{"formula": "C1 N2 Ta6", "sg": "P-31m, No. 162", "xc": "DFT-r2SCAN", "cell volume [Å³]": 121.0, "number of atoms in the cell": 9}